First-principles data

crystal; space group; case; functional; result
Hf2SSeTe2; Pm; -; LDA+SOC; density of states within about 0.2 eV of the Fermi energy 0.178 states/eV per atom
monoclinic HfSnSSe3; #6; 2D form, 1-layer; r2SCAN+rVV10; cleavage energy E_cl 0.27 J/m2
Zr3Nb2Ir3; P63/mcm; -; r2SCAN; mean atomic volume 18.4 Å³ per atom
rhombohedral Gd6MoO12; #148; -; r2SCAN; "mean onsite force constant of the gadolinium atoms 227 N/m; mean onsite force constant of the molybdenum atoms 451 N/m; mean onsite force constant of the oxygen atoms 171 N/m"